r²SCAN run on Rb2PaF7 in C2/c finished: electron effective mass along [001] = 19 m₀
r²SCAN run on tetragonal NbRuNiAl in I-4m2, P = 4 GPa finished: softest optical mode frequency at q = 0 (negative if unstable) = 155.3 cm-1
HSE run on ScPt, (110) surface slab, slab thickness of about 14 Å finished: work function Φ = 3.6 eV
r²SCAN run on orthorhombic Zr₃ZnC in Cmmm finished: atomic volume = 18 Å³/atom
r²SCAN+rVV10 with HSE06 band edges run on alpha-BeCl₂ in Ibam, Hᵢ (remark: further charges may be stable) finished: trap level Et − Ev (−/+) = 3.69 eV, trap depth Ec − Et (−/+) = 4.16 eV
r²SCAN run on monoclinic Ba(O₂)₂ in C2 finished: elastic modulus c44 = 14.9 GPa, elastic modulus c55 = 23.6 GPa, elastic modulus c66 = 20.5 GPa, elastic modulus c15 = 17.3 GPa, elastic modulus c25 = -5.9 GPa, elastic modulus c35 = 5.5 GPa
r²SCAN run on rhombohedral La₄Ga₃ in R-3 finished: Drude plasma energy ħΩ_p = 1.93 eV, root-mean-square Fermi velocity = 2.01 ×10⁵ m/s, ρλ = 28.9 ×10⁻¹⁶ Ω m², lowest plasma frequency ωp = 1.90 eV, ħω_p (max) = 2.00 eV, product of bulk resistivity and mean free path (ρ0λ) along the optimal axis = 26.9 ×10⁻¹⁶ Ω m²
r²SCAN+rVV10 run on orthorhombic CsK₂I₃ in Immm finished: calculated smallest direct gap = 4.41 eV, calculated band gap with SOC = 4.11 eV
r²SCAN+rVV10 run on (102) tetragonal In₂SnSe surface in I-42d finished: E_surf = 0.5 J m-2
r²SCAN run on orthorhombic Cu₂PtGa in Pmmn finished: interband ε2 at 3 eV = 8.4, interband ε2 at 5 eV = 6.9
r²SCAN+rVV10 run on orthorhombic Ba₂CaRh in Immm finished: compression modulus = 15 GPa
HSE run on monoclinic ordered Hf₀.₅Zr₀.₅I₄ in P2 finished: calculated E_gap = 2.8 eV
r²SCAN run on trigonal Be₂PbS₃ in P-3m1 finished: density = 5.413 g/cm3, mean NN distance = 2.440 Å, cell parameter a = 3.495 Å, c-axis lattice parameter = 9.318 Å, average of the 6 shortest interatomic distances from the Be site = 2.378 Å
r²SCAN run on tetragonal NbWMo₂ in P4/mmm finished: Drude plasma energy ħΩ_p = 7.45 eV, root-mean-square Fermi velocity = 8.72 ×10⁵ m/s, ρλ = 8.09 ×10⁻¹⁶ Ω m², lowest plasma frequency ωp = 7.38 eV, ħω_p (max) = 7.60 eV, product of bulk resistivity and mean free path (ρ0λ) along the optimal axis = 7.79 ×10⁻¹⁶ Ω m²
r²SCAN run on tetragonal TaFe₂B₂ in I4/mmm finished: shear modulus G = 154 GPa, modulus of elasticity in tension = 380 GPa, Poisson's ratio (μ) = 0.24, density = 10.5 g/cm3, bulk modulus B = 242 GPa, universal anisotropy index (5G_V/GR + KV/KR − 6) = 1.4
r²SCAN+rVV10 run on InSbTe3 in Pnma finished: average Bader charge of In = 0.82 e, average Bader charge of Sb = 0.61 e, average Bader charge of Te = -0.48 e
r²SCAN run on monoclinic Na₂ZnCl₂F₂ in C2/m finished: electron effective mass m* = 0.46 m₀
HSE run on monoclinic Ga₃Al₂N₄P in Cm, (010) plane strained biaxially by +1% finished: calculated E_gap = 1.0 eV
r²SCAN run on orthorhombic PrNiIn₄ in Cmcm finished: shortest Ni–In bond length = 2.53 Å, dNN(In–In) = 2.91 Å, shortest Pr–In bond length = 3.25 Å
r²SCAN run on TaNiAs in Pnma finished: formation energy = -0.5 eV atom⁻¹
r²SCAN+rVV10 with HSE06 band edges run on F-43m BP(100) on Fm-3m ScN(100) finished: VBO (BP − ScN) = 0.23 eV, CBO (BP − ScN) = 1.26 eV
r²SCAN+rVV10 run on Pm-3m CoGa(110)/I4mm BaSrTi₂O₆(100) [perovskite (110)] interface (remark: this method failed a lab check: work of separation) finished: work per unit area to separate the interface into two free surfaces = 1.05 J m-2
HSE run on anatase TiO₂ in I4₁/amd, Y_{Ti}–Y_{Ti} pair (remark: the host may rearrange around Y_Ti–Y_Ti(+1)) finished: defect magnetic moment μ in the q = +1 state = 1 μ_B
HSE run on tetragonal LaCo₂Zn₂ in I4/mmm, constrained to the LaPt₂Zn₂ lattice finished: calculated E_gap = 0.0 eV
MACE-MPA-0 (machine-learned potential) run on Cd3Sn2Se2Te3 in C2/m finished: atomic volume = 29 Å³/atom
r²SCAN run on tetragonal ErAu₄ in I4/m finished: elastic modulus c11 = 157 GPa, elastic modulus c12 = 119 GPa, elastic modulus c13 = 119 GPa, elastic modulus c33 = 159 GPa, elastic modulus c44 = 52.0 GPa, elastic modulus c66 = 43.9 GPa
GGA-PBEsol run on triclinic CaHfSiGeO₇ in P1 finished: atomic volume = 13 Å³/atom
HSE12+SOC run on (010) monoclinic In₃Al₂NP₄ surface in Cm, t_film = 5.9 Å finished: calculated E_gap = 1.8 eV
r²SCAN run on YAlTeO6 in P-31c finished: energy separation ΔE to the next valence band = 0.00 eV
r²SCAN with HSE06 band edges run on orthorhombic CaSc₂S₄ in Pnma, Tb_{Ca}, at the defect's most favorable μ limit finished: formation energy in the +1 charge state with the Fermi level at the valence band maximum = -1.85 eV, formation energy in the 0 charge state with the Fermi level at the valence band maximum = 0.39 eV
HSE run on rhombohedral CuCr₄VOS₇ in R3m finished: calculated E_gap = 1.3 eV
HSE run on orthorhombic K₂CuF₄ in Cmce finished: calculated E_gap = 4.6 eV